DFT results

According to r²SCAN, dolomite-type SrSnB2O6 has a conduction-band density-of-states effective mass of 0.67 mₑ, a 300 K effective density of conduction-band states NC of 1.4e+19 per cm³, an energy separation between the two lowest conduction bands of 2.62 eV, a valence-band hole effective mass of 3.8 mₑ, a hole DOS mass mdh of 9.1 mₑ and a valence-band effective DOS at 300 K of 6.8e+20 per cm³. At the r2SCAN+rVV10 level, Pm2TeS2 in #164 shows a conduction-band density-of-states effective mass of 0.90 mₑ, a 300 K effective density of conduction-band states NC of 2.1e+19 per cm³, an energy separation between the two lowest conduction bands of 1.28 eV, a valence-band hole effective mass of 0.55 mₑ, a hole DOS mass mdh of 0.51 mₑ and a valence-band effective DOS at 300 K of 9.1e+18 per cm³. According to r²SCAN, MgBi2S4 in #12 has a conduction-band density-of-states effective mass of 0.80 mₑ, a 300 K effective density of conduction-band states NC of 1.8e+19 per cm³, an energy separation between the two lowest conduction bands of 0.04 eV, a valence-band hole effective mass of 1.7 mₑ, a hole DOS mass mdh of 2.3 mₑ and a valence-band effective DOS at 300 K of 8.8e+19 per cm³. According to r2SCAN+rVV10, SrB2Se4 in R-3 has a conduction-band density-of-states effective mass of 4.7 mₑ, a 300 K effective density of conduction-band states NC of 2.5e+20 per cm³, an energy separation between the two lowest conduction bands of 0.00 eV, a valence-band hole effective mass of 1.8 mₑ, a hole DOS mass mdh of 4.3 mₑ and a valence-band effective DOS at 300 K of 2.2e+20 per cm³. At the r²SCAN level, RhMgKF6 in #74 shows a conduction-band density-of-states effective mass of 6.9 mₑ, a 300 K effective density of conduction-band states NC of 4.5e+20 per cm³, an energy separation between the two lowest conduction bands of 0.76 eV, a valence-band hole effective mass of 5.3 mₑ, a hole DOS mass mdh of 8.3 mₑ and a valence-band effective DOS at 300 K of 6e+20 per cm³. According to r2SCAN+rVV10, NpCs2Se3 in #12 has a conduction-band density-of-states effective mass of 9.3 mₑ, a 300 K effective density of conduction-band states NC of 7.2e+20 per cm³, a ΔE to next CB (same spin) of 0.00 eV, a valence-band hole effective mass of 5.1 mₑ, a hole DOS mass mdh of 6.1 mₑ and a valence-band effective DOS at 300 K of 3.8e+20 per cm³. According to r²SCAN, Pd2Nd2O7 in #227 has a conduction-band density-of-states effective mass of 1.6 mₑ, a 300 K effective density of conduction-band states NC of 5.1e+19 per cm³, an energy separation between the two lowest conduction bands of 0.00 eV, a valence-band hole effective mass of 1.9 mₑ, a hole DOS mass mdh of 5.9 mₑ and a valence-band effective DOS at 300 K of 3.6e+20 per cm³. At the r²SCAN level, SbO2F in Pnna shows a conduction-band density-of-states effective mass of 0.47 mₑ, a 300 K effective density of conduction-band states NC of 8.2e+18 per cm³, an energy separation between the two lowest conduction bands of 1.79 eV, a valence-band hole effective mass of 3.4 mₑ, a hole DOS mass mdh of 5.8 mₑ and a valence-band effective DOS at 300 K of 3.5e+20 per cm³. According to r²SCAN, AgTiO5P in #15 has a conduction-band density-of-states effective mass of 5.2 mₑ, a 300 K effective density of conduction-band states NC of 3e+20 per cm³, an energy separation between the two lowest conduction bands of 0.03 eV, a valence-band hole effective mass of 7.3 mₑ, a hole DOS mass mdh of 11 mₑ and a valence-band effective DOS at 300 K of 9e+20 per cm³. At the r2SCAN+U level, LaTiSiO5 in C2/c shows a conduction-band density-of-states effective mass of 3.1 mₑ, a 300 K effective density of conduction-band states NC of 1.3e+20 per cm³, a ΔE to next CB (same spin) of 0.00 eV, a hole DOS mass mdh of 39 mₑ, a valence-band effective DOS at 300 K of 6.1e+21 per cm³ and a separation of the two highest valence bands in the VBM spin channel of 0.00 eV. At the r²SCAN level, K3CaAs2O8 in #12 shows a conduction-band density-of-states effective mass of 3.6 mₑ, a 300 K effective density of conduction-band states NC of 1.7e+20 per cm³, a ΔE to next CB (same spin) of 3.93 eV, a spin splitting between the conduction band edges of 3.44 eV, a valence-band hole effective mass of 3.7 mₑ and a hole DOS mass mdh of 4.0 mₑ. According to r2SCAN+U+rVV10, InMnTlCl4 in #11 has a conduction-band density-of-states effective mass of 0.93 mₑ, a 300 K effective density of conduction-band states NC of 2.3e+19 per cm³, a ΔE to next CB (same spin) of 0.13 eV, a valence-band hole effective mass of 2.2 mₑ, a hole DOS mass mdh of 2.6 mₑ and a valence-band effective DOS at 300 K of 1e+20 per cm³. According to r2SCAN+rVV10, InLiTeS in #9 has a conduction-band density-of-states effective mass of 0.28 mₑ, a 300 K effective density of conduction-band states NC of 3.6e+18 per cm³, an energy separation between the two lowest conduction bands of 0.85 eV, a valence-band hole effective mass of 0.78 mₑ, a hole DOS mass mdh of 1.5 mₑ and a valence-band effective DOS at 300 K of 4.5e+19 per cm³. At the r²SCAN level, Sc2Se3 in #70 shows a conduction-band density-of-states effective mass of 1.2 mₑ, a 300 K effective density of conduction-band states NC of 3.1e+19 per cm³, an energy separation between the two lowest conduction bands of 0.00 eV, a valence-band hole effective mass of 0.57 mₑ, a hole DOS mass mdh of 1.1 mₑ and a valence-band effective DOS at 300 K of 2.8e+19 per cm³. At the r2SCAN+U level, RbNaUCl6 in P-31c shows a conduction-band density-of-states effective mass of 19 mₑ, a 300 K effective density of conduction-band states NC of 2e+21 per cm³, a ΔE to next CB (same spin) of 0.00 eV, a spin splitting between the conduction band edges of 0.91 eV, a hole DOS mass mdh of 17 mₑ and a valence-band effective DOS at 300 K of 1.8e+21 per cm³. At the r2SCAN+U level, Rb2MnP4O12 in P21/c shows a conduction-band density-of-states effective mass of 0.52 mₑ, a 300 K effective density of conduction-band states NC of 9.3e+18 per cm³, a ΔE to next CB (same spin) of 0.79 eV, a hole DOS mass mdh of 21 mₑ, a valence-band effective DOS at 300 K of 2.5e+21 per cm³ and a separation of the two highest valence bands in the VBM spin channel of 0.00 eV. According to r2SCAN+rVV10, C12H15ClO3 in #2 has a conduction-band density-of-states effective mass of 11 mₑ, a 300 K effective density of conduction-band states NC of 8.6e+20 per cm³, an energy separation between the two lowest conduction bands of 0.28 eV, a valence-band hole effective mass of 26 mₑ, a hole DOS mass mdh of 15 mₑ and a valence-band effective DOS at 300 K of 1.5e+21 per cm³. At the r2SCAN+rVV10 level, GaCuIBr3 in #1 shows a conduction-band density-of-states effective mass of 0.46 mₑ, a 300 K effective density of conduction-band states NC of 7.7e+18 per cm³, an energy separation between the two lowest conduction bands of 1.77 eV, a valence-band hole effective mass of 3.8 mₑ, a hole DOS mass mdh of 4.8 mₑ and a valence-band effective DOS at 300 K of 2.7e+20 per cm³. According to r2SCAN+U, MoMg3Cs2F12 in #12 has a conduction-band density-of-states effective mass of 15 mₑ, a 300 K effective density of conduction-band states NC of 1.5e+21 per cm³, a ΔE to next CB (same spin) of 3.44 eV, a spin splitting between the conduction band edges of 1.11 eV, a valence-band hole effective mass of 46 mₑ and a hole DOS mass mdh of 14 mₑ. At the r2SCAN+rVV10 level, ordered Mg0.5Hg0.25Zn0.25Se in #121 shows a conduction-band density-of-states effective mass of 0.16 mₑ, a 300 K effective density of conduction-band states NC of 1.5e+18 per cm³, an energy separation between the two lowest conduction bands of 1.89 eV, a valence-band hole effective mass of 0.91 mₑ, a hole DOS mass mdh of 2.1 mₑ and a valence-band effective DOS at 300 K of 7.6e+19 per cm³. According to r²SCAN, ZnS in #156 has a conduction-band density-of-states effective mass of 0.20 mₑ, a 300 K effective density of conduction-band states NC of 2.3e+18 per cm³, an energy separation between the two lowest conduction bands of 0.00 eV, a valence-band hole effective mass of 1.2 mₑ, a hole DOS mass mdh of 1.9 mₑ and a valence-band effective DOS at 300 K of 6.6e+19 per cm³. In experiments on ZnS (phase not stated), the hole mass is 0.57 m_e (average weighted mass). At the r2SCAN+U level, CoCO3 in #62 shows a conduction-band density-of-states effective mass of 20 mₑ, a 300 K effective density of conduction-band states NC of 2.2e+21 per cm³, a ΔE to next CB (same spin) of 0.00 eV, a valence-band hole effective mass of 6.9 mₑ, a hole DOS mass mdh of 7.4 mₑ and a valence-band effective DOS at 300 K of 5e+20 per cm³. At the r2SCAN+U level, ZnCoGeO4 in P4122 shows a conduction-band density-of-states effective mass of 0.30 mₑ, a 300 K effective density of conduction-band states NC of 4e+18 per cm³, a ΔE to next CB (same spin) of 1.28 eV, a valence-band hole effective mass of 29 mₑ, a hole DOS mass mdh of 22 mₑ and a valence-band effective DOS at 300 K of 2.5e+21 per cm³. At the r2SCAN+rVV10 level, InMgYCl6 in #163 shows a conduction-band density-of-states effective mass of 7.2 mₑ, a 300 K effective density of conduction-band states NC of 4.9e+20 per cm³, an energy separation between the two lowest conduction bands of 0.00 eV, a valence-band hole effective mass of 1.0 mₑ, a hole DOS mass mdh of 1.0 mₑ and a valence-band effective DOS at 300 K of 2.6e+19 per cm³. At the r²SCAN level, BaAu(HF2)F4 in P-1 shows a conduction-band density-of-states effective mass of 8.9 mₑ, a 300 K effective density of conduction-band states NC of 6.6e+20 per cm³, an energy separation between the two lowest conduction bands of 3.11 eV, a valence-band hole effective mass of 9.3 mₑ, a hole DOS mass mdh of 14 mₑ and a valence-band effective DOS at 300 K of 1.4e+21 per cm³. At the r2SCAN+rVV10 level, KThSb2Se6 in P21/c shows a conduction-band density-of-states effective mass of 1.8 mₑ, a 300 K effective density of conduction-band states NC of 6e+19 per cm³, an energy separation between the two lowest conduction bands of 0.00 eV, a valence-band hole effective mass of 0.76 mₑ, a hole DOS mass mdh of 1.2 mₑ and a valence-band effective DOS at 300 K of 3.4e+19 per cm³. At the r²SCAN level, PdBaTeO6 in #149 shows a conduction-band density-of-states effective mass of 3.5 mₑ, a 300 K effective density of conduction-band states NC of 1.6e+20 per cm³, an energy separation between the two lowest conduction bands of 0.50 eV, a valence-band hole effective mass of 4.4 mₑ, a hole DOS mass mdh of 5.7 mₑ and a valence-band effective DOS at 300 K of 3.4e+20 per cm³. At the r2SCAN+rVV10 level, Al2AgCsCl8 in #147 shows a conduction-band density-of-states effective mass of 0.49 mₑ, a 300 K effective density of conduction-band states NC of 8.6e+18 per cm³, an energy separation between the two lowest conduction bands of 1.68 eV, a valence-band hole effective mass of 8.0 mₑ, a hole DOS mass mdh of 13 mₑ and a valence-band effective DOS at 300 K of 1.2e+21 per cm³. According to r²SCAN, V5CdRb4O15Cl in #75 has a conduction-band density-of-states effective mass of 12 mₑ, a 300 K effective density of conduction-band states NC of 1e+21 per cm³, an energy separation between the two lowest conduction bands of 0.98 eV, a valence-band hole effective mass of 8.8 mₑ, a hole DOS mass mdh of 11 mₑ and a valence-band effective DOS at 300 K of 8.6e+20 per cm³. At the r2SCAN+U+rVV10 level, Li2Fe2Cl7 in C2/m shows a conduction-band density-of-states effective mass of 5.5 mₑ, a 300 K effective density of conduction-band states NC of 3.2e+20 per cm³, a ΔE to next CB (same spin) of 1.04 eV, a valence-band hole effective mass of 6.1 mₑ, a hole DOS mass mdh of 7.5 mₑ and a valence-band effective DOS at 300 K of 5.2e+20 per cm³. At the r²SCAN level, SrTeO3 in #62 shows a conduction-band density-of-states effective mass of 5.8 mₑ, a 300 K effective density of conduction-band states NC of 3.5e+20 per cm³, an energy separation between the two lowest conduction bands of 0.00 eV, a valence-band hole effective mass of 1.5 mₑ, a hole DOS mass mdh of 1.7 mₑ and a valence-band effective DOS at 300 K of 5.6e+19 per cm³. According to r2SCAN+rVV10, Mn3MgSe4 in #31 has a conduction-band density-of-states effective mass of 8.3 mₑ, a 300 K effective density of conduction-band states NC of 6e+20 per cm³, a ΔE to next CB (same spin) of 0.00 eV, a valence-band hole effective mass of 0.95 mₑ, a hole DOS mass mdh of 1.6 mₑ and a valence-band effective DOS at 300 K of 5.1e+19 per cm³.